Computed values

O16P5Sb2 [Pc] by r2SCAN => effective density of valence states at 300 K 2.4e+20 per cm³, distance to the next valence band of its spin 0.00 eV, distance to the valence top of the other spin 0.72 eV
Ta(110)/phosphorene monolayer contact by r2SCAN+rVV10 (remark: the sheet didn't stay whole) => unrelaxed work of separation 5.313 J/m², spacing 1.752 Å, work function of the contact 4.995 eV, change of vacuum level on adding the sheet -1.154 eV
Mo2N4TiZr [Pmmm] by r2SCAN => energy of formation -1.04 eV per atom
CuKNa2O2 [I4mm] by r2SCAN => quadrupole coupling size (Na) 5.38 MHz, highest NQR line (Na) 3.00 MHz, field gradient Vzz (Cu) -10.7 ×10²¹ V/m², field gradient's asymmetry (Cu) 0.00, quadrupole coupling size (Cu) 57.0 MHz, highest NQR line (Cu) 28.5 MHz
ordered ZnSe0.125Te0.875 [P-42m] by N12 => theoretical smallest direct gap 1.240 eV
R-3 Pd20Te7(01-12) on Fm-3m ScAs(100) by r2SCAN+rVV10 => work of separation 1.61 J/m², shortest distance across 2.52 Å, contact potential 0.35 eV
CsH6K2Mn [I4/mmm] by r2SCAN => distance to the next valence band of its spin 0.00 eV
Al(NO3)3·6H2O [C2/c] by r2SCAN + spin-orbit coupling => r2SCAN gap with the coupling 4.19 eV
C5N3Ti16 [Cm] by r2SCAN => states at the Fermi level per eV per atom of its element (Ti 3d) 0.86, states at the Fermi level per eV per atom of its element (C 2p) 0.063, states at the Fermi level per eV per atom of its element (N 2p) 0.043
Ag3PdSn4Sr2 [P-4m2] by r2SCAN => width of hyperbolic range 0.00 eV, mean interband ε2 from 800 to 2500 nm 29
(100) AlMg3N surface [Pm-3m] by r2SCAN => surface energy 0.84 J/m²
R-3c TeO3(0001) on P63/mmc WSe2(0001) by r2SCAN+rVV10 => work of separation 0.638 J/m², shortest distance across 1.68 Å, interface dipole 3.05 eV
Ir3MnSi4Y2 [P-4m2] by r2SCAN (remark: metallic, and in good metals electrons carry most of the heat) => bulk over shear modulus 2.97, longitudinal sound speed 5.06 km/s, transverse sound speed 2.44 km/s, mean sound speed 2.74 km/s, Debye temperature 320 K, minimum lattice thermal conductivity 0.85 W/(m K)
Hg3CdTe4 [Pmn21], at 300 K by r2SCAN+rVV10 => lattice thermal conductivity within one 100 nm grain (a) 0.37 W/(m K), lattice thermal conductivity within one 100 nm grain (b) 0.31 W/(m K), lattice thermal conductivity within one 100 nm grain (c) 0.38 W/(m K)
K2Ni2S4Sr [C2/m] by BEEF-vdW (remark: doubtful: it includes the strain energy of another functional's geometry) => energy of formation -0.99 eV per atom
In3Mg2Sr3 [Cmcm] by r2SCAN => plasma frequency 2.91 eV, rms Fermi velocity 3.88 ×10⁵ m/s, resistivity times mean free path 24.4 ×10⁻¹⁶ Ω m², lowest plasma frequency 2.44 eV, highest plasma frequency 3.49 eV, resistivity times mean free path along best axis 16.7 ×10⁻¹⁶ Ω m²
CaF2(111) on a CaWO4(101) substrate, coincidence cell 2 by r2SCAN+rVV10 with HSE06 band edges => valence offset (film less substrate) -2.22 eV, conduction offset (film less substrate) 1.69 eV
Co2OF3 [Imma] by r2SCAN+U => bulk modulus 129 GPa
MgGa2SnAs4 [I-42m] by r2SCAN+rVV10 and r2SCAN => strongest infrared line 241 cm-1, strongest infrared line's intensity 708 km/mol, total infrared intensity 1750 km/mol, highest polar longitudinal frequency 339 cm-1
(0001) hexagonal Mn5Si3 surface [P6_3/mcm] by r2SCAN => surface energy 1.74 J/m²
MnNi3O16P4 [Pm] by r2SCAN+U => magnetisation 0.32 T, spin polarisation at Fermi level 100 %
In4NbRh5 [P4/mmm] by r2SCAN => field gradient Vzz (Nb) 2.78 ×10²¹ V/m², field gradient's asymmetry (Nb) 0.00, quadrupole coupling size (Nb) 21.5 MHz, highest NQR line (Nb) 3.58 MHz
amorphous InGeSnOx (In:Ge:Sn = 60:26:14) by r2SCAN with HSE06's shift (remark: a learned potential made the glass) => refractive index at 633 nm 2.024
P42/nmc Nb4O5(201) on P63/mmc Al5C3N(0001) by r2SCAN+rVV10 => shortest distance across 1.79 Å, interface dipole 0.50 eV